## cubic Rh2MnGa [Fm-3m]
r²SCAN results
elastic constant (C11): 268 GPa
elastic constant (C12): 165 GPa
elastic constant (C44): 116 GPa

## monoclinic Y4MgSe7 [Cm]
r2SCAN+rVV10 results
elastic constant (C11): 107 GPa
elastic constant (C12): 38.7 GPa
elastic constant (C13): 48.7 GPa
elastic constant (C22): 136 GPa
elastic constant (C23): 40.5 GPa
elastic constant (C33): 110 GPa

## hexagonal Na6MnO4 [P63mc]
r2SCAN+U and HSE06 results
elastic constant (C11): 92.7 GPa
elastic constant (C12): 51.9 GPa
elastic constant (C13): 31.6 GPa
elastic constant (C33): 109 GPa
elastic constant (C44): 26.9 GPa

## tetragonal CrRh4 [I4/m]
r²SCAN results
elastic constant (C16): -33.0 GPa

## triclinic C20H28N6O6 [P-1]
r2SCAN+rVV10 results
elastic constant (C44): 11.8 GPa
elastic constant (C55): 15.0 GPa
elastic constant (C66): 5.3 GPa
elastic constant (C14): -8.2 GPa
elastic constant (C15): 7.5 GPa
elastic constant (C16): -3.7 GPa

## monoclinic ZrSnS4 [C2/m]
r2SCAN+rVV10 results
elastic constant (C44): 32.0 GPa
elastic constant (C55): 22.0 GPa
elastic constant (C66): 17.3 GPa
elastic constant (C15): -5.6 GPa
elastic constant (C25): -9.8 GPa
elastic constant (C35): -26.9 GPa

## C10H12N2O4S [P-1]
r2SCAN+rVV10 results
elastic constant (C11): 18.4 GPa
elastic constant (C12): 7.0 GPa
elastic constant (C13): 12.9 GPa
elastic constant (C22): 21.7 GPa
elastic constant (C23): 9.5 GPa
elastic constant (C33): 45.5 GPa

## HfTiPd2Sn2 [Pm]
r²SCAN results
elastic constant (C11): 216 GPa
elastic constant (C12): 79.2 GPa
elastic constant (C13): 102 GPa
elastic constant (C22): 217 GPa
elastic constant (C23): 102 GPa
elastic constant (C33): 194 GPa

## wurtzite gallium antimonide
r2SCAN+rVV10 results
elastic constant (C11): 107 GPa
elastic constant (C12): 35.6 GPa
elastic constant (C13): 22.5 GPa
elastic constant (C33): 126 GPa
elastic constant (C44): 27.9 GPa

## rhombohedral Ca2LaNbO6 [R3]
r²SCAN results
elastic constant (C15): -13.0 GPa

## triclinic C26H24N2O4 [P-1]
r2SCAN+rVV10 results
elastic constant (C45): 2.5 GPa
elastic constant (C46): 7.1 GPa
elastic constant (C56): 5.7 GPa

## CsAlCl4 [Pnma]
r2SCAN+rVV10 results
elastic constant (C11): 20.7 GPa
elastic constant (C12): 11.8 GPa
elastic constant (C13): 9.2 GPa
elastic constant (C22): 23.6 GPa
elastic constant (C23): 7.4 GPa
elastic constant (C33): 20.7 GPa

## Zr2TeS3 [C2/m]
r2SCAN+rVV10 results
elastic constant (C11): 31.3 GPa
elastic constant (C12): 8.3 GPa
elastic constant (C13): 24.8 GPa
elastic constant (C22): 115 GPa
elastic constant (C23): 23.0 GPa
elastic constant (C33): 78.0 GPa

## Ca8Cu2In [C2/m]
r²SCAN results
remark: elastically unstable
elastic constant (C44): 10.9 GPa
elastic constant (C55): 18.8 GPa
elastic constant (C66): -3.9 GPa
elastic constant (C15): -3.0 GPa
elastic constant (C25): 3.4 GPa
elastic constant (C35): 2.9 GPa

## orthorhombic Y6AgGa2 [Immm]
r²SCAN results
elastic constant (C44): 29.6 GPa
elastic constant (C55): 39.6 GPa
elastic constant (C66): 47.6 GPa

## triclinic C24H24CuN6O8S2 [P-1]
r2SCAN+rVV10 results
elastic constant (C44): 11.0 GPa
elastic constant (C55): 20.1 GPa
elastic constant (C66): 9.2 GPa
elastic constant (C14): 2.1 GPa
elastic constant (C15): -6.1 GPa
elastic constant (C16): -2.9 GPa

## monoclinic Pb4O(PO4)2 [P21/c]
r²SCAN results
elastic constant (C46): 3.8 GPa

## monoclinic Cs4P2Se9 [C2/c]
r2SCAN+rVV10 results
elastic constant (C46): -1.3 GPa

## cubic ScPt7 [Fm-3m]
r²SCAN results
elastic constant (C11): 313 GPa
elastic constant (C12): 207 GPa
elastic constant (C44): 85.3 GPa

## orthorhombic Ca2GaSn [Amm2]
r²SCAN results
elastic constant (C11): 94.4 GPa
elastic constant (C12): 19.8 GPa
elastic constant (C13): 21.5 GPa
elastic constant (C22): 77.3 GPa
elastic constant (C23): 18.2 GPa
elastic constant (C33): 92.0 GPa

## triclinic Cd(C4H3N2Cl)2(SCN)2 [P-1]
r2SCAN+rVV10 results
elastic constant (C44): 10.5 GPa
elastic constant (C55): 10.6 GPa
elastic constant (C66): 7.2 GPa
elastic constant (C14): 1.4 GPa
elastic constant (C15): 6.7 GPa
elastic constant (C16): -0.3 GPa

## monoclinic La2PtSi2 [C2/m]
r²SCAN results
elastic constant (C44): 51.5 GPa
elastic constant (C55): 40.9 GPa
elastic constant (C66): 37.2 GPa
elastic constant (C15): -10.5 GPa
elastic constant (C25): -10.2 GPa
elastic constant (C35): -27.1 GPa

## Sr2IrGa2 [C2/m]
r²SCAN results
elastic constant (C44): 28.0 GPa
elastic constant (C55): 26.6 GPa
elastic constant (C66): 21.1 GPa
elastic constant (C15): 0.5 GPa
elastic constant (C25): 8.6 GPa
elastic constant (C35): 0.1 GPa

## triclinic K7Pt4(CN)16·6H2O [P-1]
r2SCAN+rVV10 results
elastic constant (C11): 36.4 GPa
elastic constant (C12): 16.8 GPa
elastic constant (C13): 15.4 GPa
elastic constant (C22): 28.6 GPa
elastic constant (C23): 19.8 GPa
elastic constant (C33): 43.0 GPa

## GaSiAsS [P3m1]
r2SCAN+rVV10 results
elastic constant (C11): 136 GPa
elastic constant (C12): 30.2 GPa
elastic constant (C13): 12.1 GPa
elastic constant (C33): 27.7 GPa
elastic constant (C44): 8.8 GPa
elastic constant (C14): -5.0 GPa

## monoclinic Sc3Hf4N8 [C2/m]
r²SCAN results
elastic constant (C11): 468 GPa
elastic constant (C12): 108 GPa
elastic constant (C13): 108 GPa
elastic constant (C22): 446 GPa
elastic constant (C23): 107 GPa
elastic constant (C33): 427 GPa

## triclinic VSb3(PO4)6 [P1]
r2SCAN+U results
elastic constant (C45): 0.8 GPa
elastic constant (C46): 1.5 GPa
elastic constant (C56): -7.9 GPa

## monoclinic C9H8MnO6 [P21]
r2SCAN+rVV10 results
elastic constant (C11): 44.5 GPa
elastic constant (C12): 11.9 GPa
elastic constant (C13): 16.0 GPa
elastic constant (C22): 30.1 GPa
elastic constant (C23): 17.0 GPa
elastic constant (C33): 28.7 GPa

## orthorhombic HgZnTe2 [Pmc21]
r2SCAN+rVV10 results
elastic constant (C44): 15.1 GPa
elastic constant (C55): 14.8 GPa
elastic constant (C66): 16.2 GPa

## SrAg2GeSe2S2 [C2]
r²SCAN results
elastic constant (C46): 0.5 GPa

## monoclinic Pd4AuBi [C2/m]
r²SCAN results
elastic constant (C11): 203 GPa
elastic constant (C12): 133 GPa
elastic constant (C13): 105 GPa
elastic constant (C22): 201 GPa
elastic constant (C23): 124 GPa
elastic constant (C33): 213 GPa

## Au2InSb [Pm]
r²SCAN results
elastic constant (C11): 107 GPa
elastic constant (C12): 82.1 GPa
elastic constant (C13): 57.0 GPa
elastic constant (C22): 93.8 GPa
elastic constant (C23): 57.6 GPa
elastic constant (C33): 138 GPa